{"compound": "monoclinic BaAl2ThN4", "space_group": "P2_1, No. 4", "method": "r²SCAN+rVV10", "unit cell volume (Z = 2) [Å³]": 239.5}
{"compound": "monoclinic Al2Ga2Se3Te3", "space_group": "P2/m, No. 10", "method": "r²SCAN+D3(BJ)", "unit cell volume [Å³]": 248.2, "number of formula units Z": 1}
{"compound": "trigonal TaSnS3Se", "space_group": "P3m1, No. 156", "method": "SCAN+rVV10", "unit cell volume [Å³]": 130.4, "number of formula units Z": 1}
{"compound": "cubic Ni20Ga3B6", "space_group": "Fm-3m, No. 225", "method": "r²SCAN", "unit cell volume (Z = 4) [Å³]": 1125, "volume per atom [Å³]": 9.700}
{"compound": "YAlPAs", "space_group": "P3m1", "method": "MACE-MPA-0 (machine-learned potential)", "unit cell volume (Z = 2) [Å³]": 216.1}
{"compound": "orthorhombic ScPt2In2", "space_group": "Pmmn, No. 59", "method": "r²SCAN", "unit cell volume (Z = 2) [Å³]": 201.6}
{"compound": "Ga2AlBP4", "space_group": "Amm2", "method": "GGA-PBEsol", "unit cell volume [Å³]": 286.3, "number of formula units Z": 2}
{"compound": "w-BAs", "method": "MACE-MPA-0 (machine-learned potential)", "unit cell volume [Å³]": 56.24, "number of formula units Z": 2}
{"compound": "Ni2Si", "space_group": "Pnma", "method": "r²SCAN", "unit cell volume [Å³]": 128.4, "number of atoms in the cell": 12}
{"compound": "Ni4ZnAl5", "space_group": "P4/mmm", "method": "r²SCAN", "unit cell volume [Å³]": 123.4, "number of formula units Z": 1}
{"compound": "CsCl-type TmAu", "space_group": "Pm-3m, No. 221", "method": "HSEsol", "unit cell volume (Z = 1) [Å³]": 42.86}
{"compound": "SnGeSi2", "space_group": "P-3", "method": "r²SCAN", "unit cell volume [Å³]": 1938, "number of atoms in the cell": 80}
{"compound": "rhombohedral Sr2NiAl", "space_group": "R3m, No. 160", "method": "GGA-PBEsol", "unit cell volume (hexagonal axes, Z = 3) [Å³]": 374.6}
{"compound": "Mg4TiPd5", "space_group": "Cmmm", "method": "r²SCAN", "unit cell volume [Å³]": 314.8, "number of atoms in the cell": 20}
{"compound": "rhombohedral La2Ir3Ge", "space_group": "R-3m, No. 166", "method": "HSE06", "unit cell volume (hexagonal axes) [Å³]": 341.0, "number of formula units Z": 3, "volume per atom [Å³]": 18.94}
{"compound": "DyCoRu2B2", "space_group": "Cmmm", "method": "r²SCAN", "unit cell volume [Å³]": 148.8, "number of formula units Z": 2, "volume per atom [Å³]": 12.40}
{"compound": "cubic CsPbI3", "method": "r²SCAN", "unit cell volume [Å³]": 255.9, "number of atoms in the cell": 5}
{"compound": "monoclinic Sc3Te2S2", "space_group": "C2/m, No. 12", "method": "r²SCAN", "unit cell volume [Å³]": 334.2, "number of atoms in the cell": 14}
{"compound": "monoclinic Mg2Hg2ZnS5", "space_group": "Cm, No. 8", "method": "AM05+U", "unit cell volume (20 atoms) [Å³]": 457.5}
{"compound": "orthorhombic AlCoNiAg", "space_group": "Pmmm, No. 47", "method": "HSE06", "remark": "doubtful: it relaxed to a cell whose proportions differ from the given one's by over 8%", "unit cell volume (Z = 1) [Å³]": 54.23}
{"compound": "tetragonal K4TeSe", "space_group": "P4/mmm, No. 123", "method": "r²SCAN+rVV10", "unit cell volume (6 atoms) [Å³]": 244.1}
{"compound": "C15H14BrNO", "space_group": "P-1", "method": "r²SCAN+rVV10", "unit cell volume (64 atoms) [Å³]": 612.5}
{"compound": "trigonal PbSbAsO6", "space_group": "P312, No. 149", "method": "GGA-PBEsol", "unit cell volume (Z = 1) [Å³]": 124.3, "volume per atom [Å³]": 13.81}
{"compound": "Sr3GeO", "space_group": "Imma", "method": "HISS", "unit cell volume [Å³]": 509.9, "number of formula units Z": 4}
{"compound": "rhombohedral BaScSe2", "space_group": "R-3m, No. 166", "method": "LDA", "unit cell volume (hexagonal axes) [Å³]": 300.3, "number of formula units Z": 3}
{"compound": "RbNp2F8", "space_group": "C2/m", "method": "r²SCAN", "unit cell volume [Å³]": 347.4, "number of atoms in the cell": 22, "volume per atom [Å³]": 15.79}
{"compound": "BaSr3Pd", "space_group": "I4mm", "method": "OFR2", "unit cell volume [Å³]": 462.1, "number of formula units Z": 2}
{"compound": "monoclinic Mg4ZnCdO6", "space_group": "C2/m, No. 12", "method": "SevenNet-l3i5 (machine-learned potential)", "unit cell volume (24 atoms) [Å³]": 251.1}
{"compound": "tetragonal Nb3Mn2Pd", "space_group": "P4/mmm, No. 123", "method": "HSE06", "unit cell volume [Å³]": 89.52, "number of atoms in the cell": 6}
{"compound": "trigonal Ag2Al3", "space_group": "P-3m1, No. 164", "method": "EAM (force field)", "unit cell volume [Å³]": 96.56, "number of formula units Z": 1, "volume per atom [Å³]": 19.31}
{"compound": "1T-RhTe2", "space_group": "P-3m1", "method": "RPBE", "unit cell volume [Å³]": 78.55, "number of formula units Z": 1}
{"compound": "MgPbSeS", "space_group": "P1", "method": "HSE06", "unit cell volume (Z = 2) [Å³]": 213.1}